With DFT-r2SCAN, we obtain for rhombohedral RbZn4AsP2 (R-3m) a density ρ of 4.72 g/cm^3, a decomposition energy (negative if stable) of 9 meV per atom and an energy of cohesion of 2.43 eV/atom.
With DFT-r2SCAN, we obtain for Ba4AlSi3 (C2/m) a density ρ of 4.12 g/cm^3, an energy of cohesion of 3.67 eV/atom and a Fermi-level density of states of 0.405 per eV per atom.